[r2SCAN+rVV10 with HSE06 band edges] P6₃/mmc Nb₄AlC₃(0001) on top of Fddd SrN₆(011) (remark: this method failed a lab check: a barrier's change between two metals on one substrate): n-type Schottky barrier height = 1.78 eV, p-type Schottky barrier height = 3.13 eV
[r2SCAN meta-GGA] InZnZr₃ (space group P2₁/m, no. 11): stiffness matrix element C11 = 152 GPa, stiffness matrix element C12 = 101 GPa, stiffness matrix element C13 = 49.1 GPa, stiffness matrix element C22 = 151 GPa, stiffness matrix element C23 = 63.6 GPa, stiffness matrix element C33 = 214 GPa